crystal, method, volume of the unit cell (Z = 4) [Å³]
rock salt KF, LAK, 147.6